{"compound": "Ag₂KCsTe₂", "space_group": "P3̄m1", "method": "the RPA on the volume (on PBEsol's orbitals)", "volume by the RPA [Å³ per atom]": 33.82}
{"compound": "CsIF₄", "space_group": "I4/mcm", "method": "GGA-PBE", "density [g/cm³]": 3.63, "energy above competing phases [meV/atom]": -41, "cohesive energy [eV/atom]": 3.08}
{"compound": "Li3PdH3", "space_group": "P4/mmm", "method": "phonons alone in r²SCAN, at 300 K", "mean free path of electrons at 300 K in r2SCAN [nm]": 17.3}
{"compound": "rock-salt RbF", "method": "GGA-PBEsol", "Poisson's ratio (Hill average)": 0.286, "longitudinal speed of sound in a polycrystal [km/s]": 3.501, "transverse speed of sound in a polycrystal [km/s]": 1.917, "elastic Debye temperature [K]": 226.9, "lab value": "Poisson's ratio 0.299 (NaCl structure, polycrystal, 298 K, Voigt-Reuss-Hill average of single-crystal constants, from single-crystal elastic constants), longitudinal speed of sound 3.42 km/s (rock salt, polycrystal), transverse speed of sound 1.828 km/s (rock salt, 295 K, Hill average of single-crystal constants, ultrasonic pulse), Debye temperature 221 K (rocksalt, calorimetric, low-temperature limit)"}